Computed values

| Formula | Space group | Case | Method | Result |
|---|---|---|---|---|
| C3H8ClNO2 | P21/c | - | r²SCAN+rVV10 | per-atom electron population of the occupied N(2p) states 3.9; normalized first moment of the occupied N 2p projected density of states about the VBM -7.17 eV; per-atom electron population of the occupied Cl(3p) states 5.7; normalized first moment of the occupied Cl 3p projected density of states about the VBM -0.44 eV |
| tetragonal Li3PPt2 | I41/amd | - | r²SCAN | ρλ figure of merit along the worst transport axis 30.9 ×10⁻¹⁶ Ω m² |
| hexagonal MnNb3S6 | P6322 | (10-11)-oriented surface, Nb termination above S, S, Nb, S, S, Nb, S, S, Nb, S and Mn and, on the other side, S termination above S, Nb, S and Mn | r²SCAN | mean surface energy γ 1.28 J m⁻²; directionally averaged mean tensile surface stress f 0.6 N/m |
| tetragonal Ga6LaPd | P4/mmm | - | r²SCAN | rate of change of the top mode's frequency with pressure 4.9 cm-1/GPa; −d ln ω_max/d ln V 1.70; min. Grüneisen γ (modes ≥ 50 cm-1) 1.0; B0 87 GPa |
| tetragonal Al5GaTi4 | P4/m | - | r²SCAN | average Bader volume of Ti 12.5 Å³; average Bader volume of Ga 21.1 Å³; average Bader volume of Al 17.3 Å³ |
| orthorhombic CaIn2O4 | Pnma | - | r²SCAN | G-modulus 70.5 GPa; tensile modulus 183 GPa; Poisson's ratio σ 0.30; mass density 6.30 g cm⁻³; hydrostatic bulk modulus 148 GPa; universal anisotropy 0.19 |
| orthorhombic InO4V | Cmcm | - | r²SCAN | magnitude of the V quadrupole coupling constant 1.19 MHz; position of the highest-frequency peak in the vanadium NQR spectrum 0.253 MHz |
| rhombohedral Ag6O8Te | R-3 | - | r²SCAN | mass density 7.20 g cm⁻³; signed distance to the hull of all other phases (positive above) 42 meV per atom; cohesive energy 3.19 eV per atom |